Formula  Space group  Functional  Remark  Enthalpy of formation [eV/atom]
rhombohedral ordered Zr₀.₅Ti₀.₅As  R3̄m  HSE06 hybrid DFT  doubtful: it includes the strain energy of another functional's geometry  -1.09
hexagonal MgGeS₂  P6₃mc  r2SCAN+rVV10+SOC  -  -0.84
hexagonal Nd₅Ru₁₉P₁₂  P6̄2m  r2SCAN meta-GGA  -  -0.90
orthorhombic CaAg₆Ga₆  Immm  r2SCAN meta-GGA  -  -0.09